DFT results

B2O6U (C2/c) by r2SCAN+rVV10 -> zz component of the U electric-field-gradient tensor in its principal axis system 90.9 ×10²¹ V/m², EFG asymmetry (U) 0.59, zz component of the B electric-field-gradient tensor in its principal axis system 3.00 ×10²¹ V/m², EFG asymmetry (B) 0.39, magnitude of the B quadrupole coupling constant 2.94 MHz, highest nuclear quadrupole resonance frequency of boron 1.51 MHz
GeSe (Cmcm) by r2SCAN+rVV10 -> zz component of the Ge electric-field-gradient tensor in its principal axis system -9.29 ×10²¹ V/m², EFG asymmetry (Ge) 0.02, magnitude of the Ge quadrupole coupling constant 44.0 MHz, highest nuclear quadrupole resonance frequency of germanium 7.34 MHz, zz component of the Se electric-field-gradient tensor in its principal axis system -0.32 ×10²¹ V/m², EFG asymmetry (Se) 0.19
HfNb3Co8 (P3m1) by r2SCAN meta-GGA -> zz component of the Hf electric-field-gradient tensor in its principal axis system 1.05 ×10²¹ V/m², EFG asymmetry (Hf) 0.00, magnitude of the Hf quadrupole coupling constant 85.8 MHz, highest nuclear quadrupole resonance frequency of hafnium 18.4 MHz
Cs2TlScS4 (Fddd) by r2SCAN+rVV10 -> zz component of the Sc electric-field-gradient tensor in its principal axis system -1.09 ×10²¹ V/m², EFG asymmetry (Sc) 0.30, magnitude of the Sc quadrupole coupling constant 5.81 MHz, highest nuclear quadrupole resonance frequency of scandium 1.23 MHz, zz component of the S electric-field-gradient tensor in its principal axis system 13.3 ×10²¹ V/m², EFG asymmetry (S) 0.09
C15H16ClN3O4 (P-1) by r2SCAN+rVV10 -> zz component of the Cl electric-field-gradient tensor in its principal axis system -0.75 ×10²¹ V/m², EFG asymmetry (Cl) 0.78, magnitude of the Cl quadrupole coupling constant 1.48 MHz, highest nuclear quadrupole resonance frequency of chlorine 0.811 MHz
Al2Au3CuZr2 (P3m1) by r2SCAN meta-GGA -> zz component of the Cu electric-field-gradient tensor in its principal axis system 1.14 ×10²¹ V/m², EFG asymmetry (Cu) 0.00, magnitude of the Cu quadrupole coupling constant 6.06 MHz, highest nuclear quadrupole resonance frequency of copper 3.03 MHz
AcCeRb2Te4 (P2/m) by r2SCAN+rVV10 -> zz component of the Ac electric-field-gradient tensor in its principal axis system 5.89 ×10²¹ V/m², EFG asymmetry (Ac) 0.41
Ag2IrLa8 (C2/m) by r2SCAN meta-GGA -> zz component of the Ag electric-field-gradient tensor in its principal axis system 6.20 ×10²¹ V/m², EFG asymmetry (Ag) 0.28
Tl3TaS4 (I-43m) by r2SCAN+rVV10 -> zz component of the Tl electric-field-gradient tensor in its principal axis system -13.9 ×10²¹ V/m², EFG asymmetry (Tl) 0.00, zz component of the Ta electric-field-gradient tensor in its principal axis system 0.00 ×10²¹ V/m², zz component of the S electric-field-gradient tensor in its principal axis system -2.38 ×10²¹ V/m², EFG asymmetry (S) 0.00, magnitude of the S quadrupole coupling constant 4.00 MHz
HfNb2Al2 (P4/mbm) by r2SCAN meta-GGA -> zz component of the Hf electric-field-gradient tensor in its principal axis system 3.80 ×10²¹ V/m², EFG asymmetry (Hf) 0.00, magnitude of the Hf quadrupole coupling constant 310 MHz, highest nuclear quadrupole resonance frequency of hafnium 66.4 MHz, zz component of the Nb electric-field-gradient tensor in its principal axis system -6.75 ×10²¹ V/m², EFG asymmetry (Nb) 0.25
BaIInO6 (P312) by r2SCAN meta-GGA -> zz component of the O electric-field-gradient tensor in its principal axis system 14.0 ×10²¹ V/m², EFG asymmetry (O) 0.35, magnitude of the O quadrupole coupling constant 8.64 MHz, highest nuclear quadrupole resonance frequency of oxygen 2.53 MHz
Ti3Mn (Immm) by r2SCAN meta-GGA -> zz component of the Mn electric-field-gradient tensor in its principal axis system 3.83 ×10²¹ V/m², EFG asymmetry (Mn) 0.10, magnitude of the Mn quadrupole coupling constant 30.6 MHz, highest nuclear quadrupole resonance frequency of manganese 9.16 MHz
CuRbS3U (Cmcm) by r2SCAN meta-GGA -> zz component of the Rb electric-field-gradient tensor in its principal axis system 2.15 ×10²¹ V/m², EFG asymmetry (Rb) 0.98, magnitude of the Rb quadrupole coupling constant 6.95 MHz, highest nuclear quadrupole resonance frequency of rubidium 3.99 MHz, zz component of the Cu electric-field-gradient tensor in its principal axis system -0.86 ×10²¹ V/m², EFG asymmetry (Cu) 0.47
Ag4As3Ba (P4/mmm) by r2SCAN meta-GGA -> zz component of the Ba electric-field-gradient tensor in its principal axis system 0.40 ×10²¹ V/m², EFG asymmetry (Ba) 0.00, magnitude of the Ba quadrupole coupling constant 2.31 MHz, highest nuclear quadrupole resonance frequency of barium 1.16 MHz, zz component of the Ag electric-field-gradient tensor in its principal axis system 2.52 ×10²¹ V/m², EFG asymmetry (Ag) 0.53
Cr5Fe (Cmmm) by r2SCAN meta-GGA -> zz component of the Fe electric-field-gradient tensor in its principal axis system 0.67 ×10²¹ V/m², EFG asymmetry (Fe) 0.16
Cu2Mg7O9 (P-1) by r2SCAN meta-GGA -> zz component of the Cu electric-field-gradient tensor in its principal axis system -17.1 ×10²¹ V/m², EFG asymmetry (Cu) 0.26, magnitude of the Cu quadrupole coupling constant 91.0 MHz, highest nuclear quadrupole resonance frequency of copper 46.0 MHz
AuEuSb (P63/mmc) by r2SCAN+rVV10 -> zz component of the Eu electric-field-gradient tensor in its principal axis system 0.84 ×10²¹ V/m², EFG asymmetry (Eu) 0.00, magnitude of the Eu quadrupole coupling constant 18.4 MHz, highest nuclear quadrupole resonance frequency of europium 5.51 MHz, zz component of the Sb electric-field-gradient tensor in its principal axis system -24.1 ×10²¹ V/m², EFG asymmetry (Sb) 0.00
Cs2NaCaF6 (Fm-3m) by r2SCAN meta-GGA -> zz component of the Cs electric-field-gradient tensor in its principal axis system 0.00 ×10²¹ V/m², zz component of the Na electric-field-gradient tensor in its principal axis system 0.00 ×10²¹ V/m², zz component of the Ca electric-field-gradient tensor in its principal axis system 0.00 ×10²¹ V/m², zz component of the F electric-field-gradient tensor in its principal axis system -2.71 ×10²¹ V/m², EFG asymmetry (F) 0.00
Cr2Fe3O24P6Te (R3) by r2SCAN+U -> zz component of the Te electric-field-gradient tensor in its principal axis system -12.8 ×10²¹ V/m², EFG asymmetry (Te) 0.00
AgCuMg3PtY3 (P-6) by r2SCAN meta-GGA -> zz component of the Y electric-field-gradient tensor in its principal axis system 4.09 ×10²¹ V/m², EFG asymmetry (Y) 0.21, zz component of the Mg electric-field-gradient tensor in its principal axis system -0.48 ×10²¹ V/m², EFG asymmetry (Mg) 0.04, magnitude of the Mg quadrupole coupling constant 2.29 MHz, highest nuclear quadrupole resonance frequency of magnesium 0.687 MHz
D019 Mn3Sn by r2SCAN meta-GGA -> zz component of the Mn electric-field-gradient tensor in its principal axis system 2.62 ×10²¹ V/m², EFG asymmetry (Mn) 0.05, magnitude of the Mn quadrupole coupling constant 20.9 MHz, highest nuclear quadrupole resonance frequency of manganese 6.26 MHz, zz component of the Sn electric-field-gradient tensor in its principal axis system 3.07 ×10²¹ V/m², EFG asymmetry (Sn) 0.72
β-LiO5PV by r2SCAN+U -> zz component of the Li electric-field-gradient tensor in its principal axis system -0.113 ×10²¹ V/m², EFG asymmetry (Li) 0.20, magnitude of the Li quadrupole coupling constant 0.109 MHz, highest nuclear quadrupole resonance frequency of lithium 0.055 MHz, zz component of the V electric-field-gradient tensor in its principal axis system 7.19 ×10²¹ V/m², EFG asymmetry (V) 0.16
Ca2Pd3PtSb4 (P-4m2) by r2SCAN meta-GGA -> zz component of the Ca electric-field-gradient tensor in its principal axis system 0.41 ×10²¹ V/m², EFG asymmetry (Ca) 0.41, magnitude of the Ca quadrupole coupling constant 0.400 MHz, highest nuclear quadrupole resonance frequency of calcium 0.084 MHz
BaCsTe4V (P21/m) by r2SCAN+rVV10 -> zz component of the Cs electric-field-gradient tensor in its principal axis system 2.92 ×10²¹ V/m², EFG asymmetry (Cs) 0.55, magnitude of the Cs quadrupole coupling constant 0.242 MHz, highest nuclear quadrupole resonance frequency of cesium 0.050 MHz, zz component of the Ba electric-field-gradient tensor in its principal axis system 6.16 ×10²¹ V/m², EFG asymmetry (Ba) 0.44